First-principles data

Bi2Se2S in R3m, Se vacancy, site 3a at 0 0 0.39 by r²SCAN+rVV10 with HSE06 band edges (remark: further charges may be stable) => trap level E_t − E_v (0/2+) 0.81 eV, trap depth E_c − E_t (0/2+) 0.30 eV
YIrCuGe2 in No. 119 by r2SCAN meta-GGA => Y 4d PDOS at E_F (states/eV/Y atom) 0.91, Ir 5d PDOS at E_F (states/eV/Ir atom) 1.11, Cu 3d PDOS at E_F (states/eV/Cu atom) 0.25, Ge 4s PDOS at E_F (states/eV/Ge atom) 0.045, Ge 4p PDOS at E_F (states/eV/Ge atom) 0.41
Cu2ZnGeTe4(100) on Ga2Te5(121) by r²SCAN+rVV10 => interfacial work of separation 0.27 J/m2, shortest distance across the interface 2.50 Å, dipole-induced potential shift at the interface -0.71 eV
Nb2MoSe in No. 129 by anisotropic Eliashberg theory in PBEsol => T_c (aniso. Eliashberg) 8.0 K
BaO(100) on hexagonal Si3N4(10-10) by r²SCAN+rVV10 => interfacial work of separation 2.57 J/m2, shortest distance across the interface 1.64 Å
Li4NdTm3Se8 in No. 166 by r2SCAN meta-GGA => minimum lithium–selenium bond distance d_min 2.78 Å, minimum thulium–selenium bond distance d_min 2.82 Å, minimum neodymium–selenium bond distance d_min 2.92 Å
GaAl3BSb5 in R3m by DFT (PBEsol) => electronic DOS in a window of about ±0.2 eV centered on the Fermi energy 0.034 states/eV per atom
Ag4TeSe5(001) surface in No. 87 by r²SCAN+rVV10 => γ_surf 0.50 J/m2
WMoRu3Rh3 in No. 38 by DFT (PBEsol) => room-temperature resistivity 13.5 uOhm cm
SrCdCu4O6 in Pmm2, +1.2% biaxial strain in the (001) plane by r²SCAN+D3(BJ) => electronic DOS in a window of about ±0.4 eV centered on the Fermi energy 0.294 states/eV per atom, strain energy 2.661 meV per atom, average in-plane normal stress (+ tensile, − compressive) 2.912 GPa
MgZr8 in I4/mmm by r2SCAN meta-GGA => net magnetization 0.00 Bohr magnetons per atom
Pm-3m ScAl3(100) on Amm2 BaTiO3(100) by r²SCAN+rVV10 with HSE06 band edges (remark: this method failed a lab check: a barrier's change between two metals on one substrate) => electron Schottky barrier 0.35 eV, hole Schottky barrier 3.16 eV
NaCu2NbS4 in No. 40 by r²SCAN + SOC => 900 K conductivity-to-relaxation-time ratio (undoped) 8.4e-05 ×10¹⁸ per Ω m s
SrCa2YPd in No. 123 by r2SCAN meta-GGA => Sr 4d PDOS at E_F (states/eV/Sr atom) 0.81, Ca 3d PDOS at E_F (states/eV/Ca atom) 0.33, Y 4d PDOS at E_F (states/eV/Y atom) 0.92, Pd 4d PDOS at E_F (states/eV/Pd atom) 0.060
Ti2O(01-11)/MgAs4(100) interface, fit 2 by r²SCAN+rVV10 with HSE06 band edges (remark: this method failed a lab check: a barrier's change between two metals on one substrate) => electron Schottky barrier 0.834 eV, hole Schottky barrier 0.568 eV
Ba2TiO4 in P21/c by r²SCAN+U => shear modulus μ 31 GPa, modulus of elasticity 82 GPa